| compound | symmetry | system | theory | result | experiment |
|---|---|---|---|---|---|
| rhombohedral Mg3La6N | R-3m | - | DFT-r2SCAN | energy above hull 93 meV/atom; cohesive energy 3.67 eV/atom; states at Fermi level 0.88 per eV per atom; unenhanced Sommerfeld coefficient 20.7 mJ/(mol K²); density 5.05 g/cm³ | - |
| tetragonal InCd2AgS4 | I-42m | - | r2SCAN+rVV10 | volume at 300 K 24.75 Å³/atom; density at 300 K 4.83 g/cm³; static bulk modulus 63 GPa; bulk modulus at 0 K 62 GPa; bulk modulus at 300 K 62 GPa; heat capacity at constant pressure at 300 K 184.8 J/(mol K) | - |
| rhombohedral Bi6AsO12 | R-3 | - | DFT-r2SCAN | energy above hull 111 meV/atom; cohesive energy 3.87 eV/atom; states at Fermi level 0.48 per eV per atom; unenhanced Sommerfeld coefficient 21.5 mJ/(mol K²); density 9.04 g/cm³; formation energy with spin-orbit coupling -1.052 eV/atom | - |
| orthorhombic Al2Sc2Y | Cmcm | - | DFT-r2SCAN | energy above hull 61 meV/atom; cohesive energy 4.23 eV/atom; states at Fermi level 0.62 per eV per atom; unenhanced Sommerfeld coefficient 7.35 mJ/(mol K²); density 3.50 g/cm³ | - |
| triclinic Hg2H3S2 | P1 | - | r2SCAN+rVV10 | energy above hull 112 meV/atom; cohesive energy 2.13 eV/atom; states at Fermi level 0.07 per eV per atom; unenhanced Sommerfeld coefficient 1.12 mJ/(mol K²); density 5.63 g/cm³; formation energy with spin-orbit coupling -0.033 eV/atom | - |
| orthorhombic MnZrP | Pnma | - | DFT-r2SCAN | isochoric heat capacity (50 K) 8.4 J/(mol K); isochoric heat capacity (100 K) 32.4 J/(mol K); isochoric heat capacity (200 K) 57.9 J/(mol K); isochoric heat capacity (298 K) 66.3 J/(mol K); isochoric heat capacity (600 K) 72.6 J/(mol K); isochoric heat capacity (1000 K) 74.1 J/(mol K) | - |
| nickel (Ni) | - | under uniaxial strain of -0.75% in the [111] direction | PBEsol+DMFT | electronic heat capacity coefficient γ 22.20 mJ/(mol K²) | unstrained Ni (fcc, Fm-3m): Sommerfeld coefficient = 7.28 mJ/(mol K²) (specific heat) |
| Sr2Ni3ZnGe4 | P-4m2 | - | DFT-r2SCAN | energy above hull 38 meV/atom; cohesive energy 3.92 eV/atom; states at Fermi level 0.45 per eV per atom; unenhanced Sommerfeld coefficient 10.7 mJ/(mol K²); density 6.61 g/cm³ | - |